{"formula": "Ca2NbN3", "sg": "C2/c", "case": "N vacancy, 8f site at (0.14, 0.44, 0.06)", "xc": "r²SCAN with HSE06 band edges", "remark": "further charges may be stable", "lattice reorganization energy λ (h⁺ capture, initial q = +1) [eV]": 0.56, "mean energy of the phonons coupled to hole capture by a centre of charge +1 [meV]": 54, "lower limit of the Huang-Rhys parameter for hole capture at q = +1": 10.3}
{"formula": "Ba2Ge", "sg": "Pnma", "case": "interstitial H, in the growth that favours it most", "xc": "r²SCAN with HSE06 band edges", "remark": "further charges may be stable", "defect formation enthalpy with the Fermi energy at midgap [eV]": 0.53}
{"formula": "amorphous aluminum titanium oxide (Al0.87Ti0.13O1.565)", "xc": "r²SCAN+rVV10", "remark": "a learned potential made the glass", "material density [g/cc]": 3.26}
{"formula": "corundum aluminum oxide", "sg": "R-3c", "case": "V_O-mediated S_O diffusion, q = 0", "xc": "r2SCAN meta-GGA", "remark": "At the highest saddle the closed shell isn't the lowest electronic state", "migration energy in the (0 0 1) plane [eV]": 4.92, "maximum saddle-point energy of jumps in which the solute moves [eV]": 4.80, "3D migration energy Em (upper bound) [eV]": 5.23}
{"formula": "Pb2InNpBr8", "sg": "P2/m", "xc": "r²SCAN+U", "Pb 6s orbital occupancy per atom": 2.0, "barycentre of the filled part of the Pb 6s band referenced to the valence band edge Ev [eV]": -7.52, "Pb 6p orbital occupancy per atom": 1.3, "In 5s orbital occupancy per atom": 1.9, "barycentre of the filled part of the In 5s band referenced to the valence band edge Ev [eV]": -2.29, "In 5p orbital occupancy per atom": 0.8}
{"formula": "yttrium molybdate", "sg": "P-421m", "case": "Co dopant on a Mo site, on the 4e position, fractional coordinates 0.21, 0.71, 0.64", "xc": "r²SCAN with HSE06 band edges", "no-phonon line energy for electron trapping by the defect in charge state 0 [eV]": 2.86, "structural relaxation energy after a defect of charge 0 captures an electron [eV]": 1.14, "mean phonon energy Eph for capture of an electron by the 0 charge state [meV]": 70, "lower-bound Huang-Rhys factor for capture of an electron by the defect with charge 0": 16.3, "classical activation energy for non-radiative electron capture by a centre of charge 0 [eV]": 0.64, "emission maximum assuming radiative electron capture by a center of charge 0 [eV]": 1.72}
{"formula": "Zn4Te3Se", "sg": "P-43m", "case": "Te vacancy", "xc": "DD-RSH-CAM", "remark": "further charges may be stable", "transition level (+2/0) above Ev [eV]": 1.12, "transition level (+2/0) below Ec [eV]": 1.41, "transition level (0/-2) above Ev [eV]": 1.81, "transition level (0/-2) below Ec [eV]": 0.72}
{"formula": "BeHgS2", "sg": "Pmn21", "case": "(010) surface, slab thickness = 7.6 Å", "xc": "HISS", "calculated smallest valence-to-conduction band gap at the same k-point [eV]": 2.750}